Computed values

Crystal	Symmetry	Case	Method	Result
Ca2BiBr	R-3m	interstitial H (H_i)	r2SCAN+rVV10, against HSE06's band edges	donor ionization energy ΔE_D from the conduction band edge 0.99 eV; acceptor level above the VBM 0.09 eV; deepest defect energy level (above the VBM or below the CBM, whichever is closer) 0.09 eV
NaB5C	P4mm	interstitial H (H_i)	r2SCAN, against HSE06's band edges	donor ionization energy ΔE_D from the conduction band edge 0.61 eV; H_i acceptor level above the VBM 1.31 eV; deepest defect energy level (above the VBM or below the CBM, whichever is closer) 0.61 eV
CsCaSb	P4/nmm	interstitial H (H_i)	r2SCAN+rVV10, against HSE06's band edges	donor ionization energy ΔE_D from the conduction band edge 1.34 eV; H_i acceptor level above the VBM 1.07 eV; deepest defect energy level (above the VBM or below the CBM, whichever is closer) 1.07 eV
NaScSe2	R-3m	interstitial H (H_i)	r2SCAN+rVV10, against HSE06's band edges	donor ionization energy ΔE_D from the conduction band edge 0.95 eV; H_i acceptor level above the VBM 1.23 eV; deepest defect energy level (above the VBM or below the CBM, whichever is closer) 0.95 eV
NaLaSiSe4	Ama2	interstitial H	r2SCAN+rVV10, against HSE06's band edges	donor ionization energy ΔE_D from the conduction band edge 1.27 eV; acceptor level above the VBM 1.52 eV; deepest defect energy level (above the VBM or below the CBM, whichever is closer) 1.27 eV
Li2SiS3	Cmc21	P on S's site	r2SCAN+rVV10, against HSE06's band edges	donor ionization energy ΔE_D from the conduction band edge 3.21 eV; E_A − E_V 1.72 eV; deepest defect energy level (above the VBM or below the CBM, whichever is closer) 1.72 eV
KLaTe2	R-3m	interstitial H (H_i)	r2SCAN+rVV10, against HSE06's band edges	donor ionization energy ΔE_D from the conduction band edge 1.22 eV; H_i acceptor level above the VBM 0.99 eV; deepest defect energy level (above the VBM or below the CBM, whichever is closer) 0.99 eV